Computed values

## WMo3Te2S6 [P-6m2]
r2SCAN+rVV10 results
vibrational entropy (50 K): 22 J/(mol K)
vibrational entropy (100 K): 79 J/(mol K)
vibrational entropy (200 K): 202 J/(mol K)
vibrational entropy (298 K): 299 J/(mol K)
vibrational entropy (600 K): 493 J/(mol K)
vibrational entropy (1000 K): 643 J/(mol K)

## hexagonal KLiSO4 [P6_3, No. 173]
DFT-r2SCAN results
vibrational entropy (50 K): 18.2 J/(mol K)
vibrational entropy (100 K): 51.8 J/(mol K)
vibrational entropy (200 K): 105.7 J/(mol K)
vibrational entropy (298 K): 148.4 J/(mol K)
vibrational entropy (600 K): 244.3 J/(mol K)
vibrational entropy (1000 K): 325.5 J/(mol K)

## hexagonal WMoTe3Se [P-6m2, No. 187]
r2SCAN+rVV10 results
vibrational entropy (50 K): 22.8 J/(mol K)
vibrational entropy (100 K): 71.4 J/(mol K)
vibrational entropy (200 K): 152.4 J/(mol K)
vibrational entropy (298 K): 207.0 J/(mol K)
vibrational entropy (600 K): 308.4 J/(mol K)
vibrational entropy (1000 K): 384.0 J/(mol K)

## PrMgNi4 [F-43m]
DFT-r2SCAN results
vibrational entropy (50 K): 15.0 J/(mol K)
vibrational entropy (100 K): 58.8 J/(mol K)
vibrational entropy (200 K): 138.0 J/(mol K)
vibrational entropy (298 K): 192.6 J/(mol K)
vibrational entropy (600 K): 294.0 J/(mol K)
vibrational entropy (1000 K): 369.6 J/(mol K)

## HfCuSiAs [P4/nmm]
DFT-r2SCAN results
vibrational entropy (50 K): 10.0 J/(mol K)
vibrational entropy (100 K): 38.0 J/(mol K)
vibrational entropy (200 K): 88.4 J/(mol K)
vibrational entropy (298 K): 123.6 J/(mol K)
vibrational entropy (600 K): 190.8 J/(mol K)
vibrational entropy (1000 K): 240.8 J/(mol K)

## cubic InVF3 [Pm-3m, No. 221]
r2SCAN+U results
vibrational entropy (50 K): 32.0 J/(mol K)
vibrational entropy (100 K): 73.0 J/(mol K)
vibrational entropy (200 K): 134.5 J/(mol K)
vibrational entropy (298 K): 178.0 J/(mol K)
vibrational entropy (600 K): 260.5 J/(mol K)
vibrational entropy (1000 K): 323.0 J/(mol K)

## monoclinic Sr2CaRhO6 [P2_1/c, No. 14]
DFT-r2SCAN results
vibrational entropy (50 K): 17 J/(mol K)
vibrational entropy (100 K): 62 J/(mol K)
vibrational entropy (200 K): 153 J/(mol K)
vibrational entropy (298 K): 228 J/(mol K)
vibrational entropy (600 K): 383 J/(mol K)
vibrational entropy (1000 K): 506 J/(mol K)

## monoclinic YSc5N6 [C2/m, No. 12]
DFT-r2SCAN results
vibrational entropy (50 K): 4 J/(mol K)
vibrational entropy (100 K): 30 J/(mol K)
vibrational entropy (200 K): 116 J/(mol K)
vibrational entropy (298 K): 198 J/(mol K)
vibrational entropy (600 K): 379 J/(mol K)
vibrational entropy (1000 K): 526 J/(mol K)

## tetragonal RbCuMnTe2 [I-4m2, No. 119]
r2SCAN+rVV10 results
vibrational entropy (50 K): 45.5 J/(mol K)
vibrational entropy (100 K): 105.0 J/(mol K)
vibrational entropy (200 K): 181.5 J/(mol K)
vibrational entropy (298 K): 229.5 J/(mol K)
vibrational entropy (600 K): 315.5 J/(mol K)
vibrational entropy (1000 K): 379.0 J/(mol K)

## triclinic Li8TaO6 [P-1, No. 2]
DFT-r2SCAN results
vibrational entropy (50 K): 8 J/(mol K)
vibrational entropy (100 K): 36 J/(mol K)
vibrational entropy (200 K): 129 J/(mol K)
vibrational entropy (298 K): 222 J/(mol K)
vibrational entropy (600 K): 440 J/(mol K)
vibrational entropy (1000 K): 621 J/(mol K)

## tetragonal HfGeSe [P4/nmm, No. 129]
DFT-r2SCAN results
vibrational entropy (50 K): 8.1 J/(mol K)
vibrational entropy (100 K): 32.1 J/(mol K)
vibrational entropy (200 K): 73.2 J/(mol K)
vibrational entropy (298 K): 100.8 J/(mol K)
vibrational entropy (600 K): 151.8 J/(mol K)
vibrational entropy (1000 K): 189.6 J/(mol K)

## monoclinic Y2NiCoO6 [P2_1/c, No. 14]
r2SCAN+U results
vibrational entropy (50 K): 7 J/(mol K)
vibrational entropy (100 K): 36 J/(mol K)
vibrational entropy (200 K): 111 J/(mol K)
vibrational entropy (298 K): 180 J/(mol K)
vibrational entropy (600 K): 332 J/(mol K)
vibrational entropy (1000 K): 454 J/(mol K)

## Ag2InGaTe2Se2 [C2]
r2SCAN+rVV10 results
vibrational entropy (50 K): 77.6 J/(mol K)
vibrational entropy (100 K): 164.0 J/(mol K)
vibrational entropy (200 K): 282.4 J/(mol K)
vibrational entropy (298 K): 357.6 J/(mol K)
vibrational entropy (600 K): 494.4 J/(mol K)
vibrational entropy (1000 K): 596.0 J/(mol K)

## orthorhombic Cs2CoS2 [Ibam, No. 72]
r2SCAN+rVV10 results
vibrational entropy (50 K): 41.5 J/(mol K)
vibrational entropy (100 K): 92.0 J/(mol K)
vibrational entropy (200 K): 163.0 J/(mol K)
vibrational entropy (298 K): 209.0 J/(mol K)
vibrational entropy (600 K): 294.0 J/(mol K)
vibrational entropy (1000 K): 357.0 J/(mol K)

## tetragonal YPd2Si2 [I4/mmm, No. 139]
DFT-r2SCAN results
vibrational entropy (50 K): 13.5 J/(mol K)
vibrational entropy (100 K): 49.0 J/(mol K)
vibrational entropy (200 K): 110.5 J/(mol K)
vibrational entropy (298 K): 154.0 J/(mol K)
vibrational entropy (600 K): 237.0 J/(mol K)
vibrational entropy (1000 K): 299.5 J/(mol K)

## monoclinic Ag2In2SiS6 [Cc, No. 9]
DFT-r2SCAN results
vibrational entropy (50 K): 68 J/(mol K)
vibrational entropy (100 K): 152 J/(mol K)
vibrational entropy (200 K): 284 J/(mol K)
vibrational entropy (298 K): 377 J/(mol K)
vibrational entropy (600 K): 558 J/(mol K)
vibrational entropy (1000 K): 695 J/(mol K)

## monoclinic BiGa2Al(BO3)4 [C2, No. 5]
DFT-r2SCAN results
vibrational entropy (50 K): 14 J/(mol K)
vibrational entropy (100 K): 60 J/(mol K)
vibrational entropy (200 K): 174 J/(mol K)
vibrational entropy (298 K): 282 J/(mol K)
vibrational entropy (600 K): 538 J/(mol K)
vibrational entropy (1000 K): 766 J/(mol K)

## orthorhombic C3H5KN2O5 [Pnnm, No. 58]
r2SCAN+rVV10 results
vibrational entropy (50 K): 26 J/(mol K)
vibrational entropy (100 K): 77 J/(mol K)
vibrational entropy (200 K): 163 J/(mol K)
vibrational entropy (298 K): 234 J/(mol K)
vibrational entropy (600 K): 398 J/(mol K)
vibrational entropy (1000 K): 554 J/(mol K)

## half-Heusler LiMgBi [F-43m]
r2SCAN+rVV10 results
vibrational entropy (50 K): 15.3 J/(mol K)
vibrational entropy (100 K): 37.8 J/(mol K)
vibrational entropy (200 K): 75.9 J/(mol K)
vibrational entropy (298 K): 102.6 J/(mol K)
vibrational entropy (600 K): 153.0 J/(mol K)
vibrational entropy (1000 K): 190.8 J/(mol K)

## cubic Pd13Te3 [Fd-3m, No. 227]
DFT-r2SCAN results
vibrational entropy (50 K): 114 J/(mol K)
vibrational entropy (100 K): 291 J/(mol K)
vibrational entropy (200 K): 533 J/(mol K)
vibrational entropy (298 K): 685 J/(mol K)
vibrational entropy (600 K): 960 J/(mol K)
vibrational entropy (1000 K): 1163 J/(mol K)

## monoclinic Co(VO)2(PO4)2 [P2_1/c, No. 14]
r2SCAN+U results
vibrational entropy (50 K): 10 J/(mol K)
vibrational entropy (100 K): 48 J/(mol K)
vibrational entropy (200 K): 146 J/(mol K)
vibrational entropy (298 K): 232 J/(mol K)
vibrational entropy (600 K): 435 J/(mol K)
vibrational entropy (1000 K): 610 J/(mol K)

## hexagonal Hg4OF6 [P6_3mc, No. 186]
DFT-r2SCAN results
vibrational entropy (50 K): 64 J/(mol K)
vibrational entropy (100 K): 154 J/(mol K)
vibrational entropy (200 K): 293 J/(mol K)
vibrational entropy (298 K): 388 J/(mol K)
vibrational entropy (600 K): 570 J/(mol K)
vibrational entropy (1000 K): 708 J/(mol K)

## rhombohedral La2CuRhO6 [R-3, No. 148]
DFT-r2SCAN results
vibrational entropy (50 K): 19 J/(mol K)
vibrational entropy (100 K): 67 J/(mol K)
vibrational entropy (200 K): 162 J/(mol K)
vibrational entropy (298 K): 238 J/(mol K)
vibrational entropy (600 K): 395 J/(mol K)
vibrational entropy (1000 K): 518 J/(mol K)

## pyrochlore Cd2Ru2O7
DFT-r2SCAN results
vibrational entropy (50 K): 19 J/(mol K)
vibrational entropy (100 K): 66 J/(mol K)
vibrational entropy (200 K): 162 J/(mol K)
vibrational entropy (298 K): 241 J/(mol K)
vibrational entropy (600 K): 408 J/(mol K)
vibrational entropy (1000 K): 542 J/(mol K)

## orthorhombic Pd2Se3 [Cmcm, No. 63]
r2SCAN+rVV10 results
vibrational entropy (50 K): 25.5 J/(mol K)
vibrational entropy (100 K): 68.5 J/(mol K)
vibrational entropy (200 K): 137.0 J/(mol K)
vibrational entropy (298 K): 183.0 J/(mol K)
vibrational entropy (600 K): 267.5 J/(mol K)
vibrational entropy (1000 K): 331.0 J/(mol K)

## rhombohedral BaSrTeSe [R3m, No. 160]
r2SCAN+rVV10 results
vibrational entropy (50 K): 30.4 J/(mol K)
vibrational entropy (100 K): 79.2 J/(mol K)
vibrational entropy (200 K): 142.4 J/(mol K)
vibrational entropy (298 K): 180.8 J/(mol K)
vibrational entropy (600 K): 250.0 J/(mol K)
vibrational entropy (1000 K): 300.8 J/(mol K)

## monoclinic ScV(PO4)2 [C2/m, No. 12]
r2SCAN+U results
vibrational entropy (50 K): 6 J/(mol K)
vibrational entropy (100 K): 32 J/(mol K)
vibrational entropy (200 K): 103 J/(mol K)
vibrational entropy (298 K): 170 J/(mol K)
vibrational entropy (600 K): 330 J/(mol K)
vibrational entropy (1000 K): 469 J/(mol K)

## orthorhombic CaPdIn2 [Cmcm, No. 63]
DFT-r2SCAN results
vibrational entropy (50 K): 22.8 J/(mol K)
vibrational entropy (100 K): 66.0 J/(mol K)
vibrational entropy (200 K): 126.4 J/(mol K)
vibrational entropy (298 K): 164.4 J/(mol K)
vibrational entropy (600 K): 233.2 J/(mol K)
vibrational entropy (1000 K): 284.0 J/(mol K)

## monoclinic Ag3SnP7 [P2_1/m, No. 11]
DFT-r2SCAN results
vibrational entropy (50 K): 40 J/(mol K)
vibrational entropy (100 K): 111 J/(mol K)
vibrational entropy (200 K): 232 J/(mol K)
vibrational entropy (298 K): 323 J/(mol K)
vibrational entropy (600 K): 502 J/(mol K)
vibrational entropy (1000 K): 639 J/(mol K)

## Sr3ZnPdO6 [R-3c]
DFT-r2SCAN results
vibrational entropy (50 K): 16 J/(mol K)
vibrational entropy (100 K): 69 J/(mol K)
vibrational entropy (200 K): 175 J/(mol K)
vibrational entropy (298 K): 260 J/(mol K)
vibrational entropy (600 K): 432 J/(mol K)
vibrational entropy (1000 K): 569 J/(mol K)

## orthorhombic CaScO(BO3) [Pnma, No. 62]
DFT-r2SCAN results
vibrational entropy (50 K): 4.9 J/(mol K)
vibrational entropy (100 K): 23.1 J/(mol K)
vibrational entropy (200 K): 70.0 J/(mol K)
vibrational entropy (298 K): 112.7 J/(mol K)
vibrational entropy (600 K): 208.6 J/(mol K)
vibrational entropy (1000 K): 290.5 J/(mol K)

## hexagonal K6CdTe4 [P6_3mc, No. 186]
r2SCAN+rVV10 results
vibrational entropy (50 K): 107 J/(mol K)
vibrational entropy (100 K): 246 J/(mol K)
vibrational entropy (200 K): 420 J/(mol K)
vibrational entropy (298 K): 527 J/(mol K)
vibrational entropy (600 K): 716 J/(mol K)
vibrational entropy (1000 K): 856 J/(mol K)